DFT results

Q: What does r²SCAN+rVV10 give for GaAl2Sb3 (Cc)?
A: The energy spacing of the two uppermost valence bands is 0.00 eV.

Q: What does r2SCAN give for tetragonal Sr$_{2}$SiO$_{3}$Cl$_{2}$ (I4/m)?
A: The energy spacing of the two uppermost valence bands is 0.02 eV.

Q: What does r²SCAN+rVV10 give for triclinic C$_{20}$H$_{10}$Cl$_{2}$N$_{2}$O$_{2}$ (P$\bar{1}$)?
A: The energy spacing of the two uppermost valence bands is 0.49 eV.

Task: estimate the r²SCAN+rVV10 result for C16H13ClO2 (P21).
Answer: energy spacing of the two uppermost valence bands 0.00 eV

Q: What does r²SCAN+rVV10 give for hexagonal RbTlY$_{2}$S$_{4}$ (P$\bar{6}$m2)?
A: The energy spacing of the two uppermost valence bands is 0.49 eV.

Task: estimate the r2SCAN result for monoclinic La$_{2}$O$_{2}$(SO$_{4}$) (C2/c).
Answer: energy spacing of the two uppermost valence bands 0.00 eV

Q: What does r²SCAN+rVV10 give for monoclinic AlAsS$_{3}$ (C2/m)?
A: The energy spacing of the two uppermost valence bands is 0.02 eV.

Task: estimate the r2SCAN result for tetragonal Ag$_{2}$PtF$_{6}$ (P4$_{2}$/mnm).
Answer: energy spacing of the two uppermost valence bands 0.00 eV